Computed values

r2SCAN+D3(BJ) run on monoclinic AlVSe4 in P2/m finished: unit-cell volume (Z = 1) = 127.9 Å³, volume per atom = 21.32 Å³
PET-OMAD-S+D3(BJ) (machine-learned potential) run on CuAu-ordered InGaSb2 in P-4m2 finished: volume of the unit cell (4 atoms) = 121.4 Å³, volume per atom = 30.35 Å³
PET-OMAD-S (machine-learned potential) run on tetragonal La2Ru2GeSi in P4mm finished: unit-cell volume = 127.2 Å³, number of formula units Z = 1
r2SCAN run on hexagonal K6ZnS4 in P6_3mc finished: unit cell volume = 633.9 Å³, number of formula units Z = 2
LDA run on tetragonal CsK2AsO4 in I-42m finished: volume of the unit cell = 300.2 Å³, number of atoms in the cell = 16
PBEsol run on monoclinic Y3CoTe in P2_1/m finished: conventional cell volume (Z = 2) = 248.3 Å³, volume per atom = 24.83 Å³
PBE run on trigonal SnSiO4 in P-3m1 finished: unit cell volume = 269.4 Å³, number of formula units Z = 2
HSE06 run on cubic Ba2HfZrO6 in Fm-3m finished: volume of the unit cell (40 atoms) = 582.2 Å³